BaAg$_{2}$SiSe$_{4}$(101) (I$\bar{4}$2m), outermost layer a half-occupied layer of Ba, subsurface Se, from the bulk band edges; hybrid DFT (HSE06); surface ionization energy 3.5 eV
angelellite (Fe4O3(AsO4)2) (P-1), (10-2) surface, ending in O over O and O, from the bulk band edges; r2SCAN+U; surface ionization energy 7.4 eV
Sc$_{2}$GaAlO$_{6}$(11$\bar{2}$) (P2$_{1}$/c); DFT (r2SCAN); surface ionization energy 6.9 eV
spurrite Ca$_{5}$Si$_{2}$O$_{8}$(CO$_{3}$), (100) slab, outermost layer 2 O, subsurface Ca, from the bulk band edges; hybrid DFT (HSE06); surface ionization energy 8.2 eV
CsUO$_{2}$(SeO$_{3}$)Cl(001) (P2$_{1}$/c), outermost layer O, subsurface Cs, from the bulk band edges; DFT (r2SCAN); surface ionization energy 6.7 eV
Sb$_{2}$SSe$_{2}$, freestanding sheet, bilayer, parallel stacking, Se over S; r2SCAN+D3(BJ); ionization energy 5.3 eV
Na$_{6}$MnO$_{4}$(11$\bar{2}$0) (P6$_{3}$mc), outermost layer Na (out of NaO), subsurface O (out of NaO) and Na, from the bulk band edges; hybrid DFT (HSE06); surface ionization energy 2.3 eV
LiSr$_{3}$IrO$_{6}$(001) (C2/c), outermost layer Sr, subsurface O, from the bulk band edges; DFT (r2SCAN); surface ionization energy 2.6 eV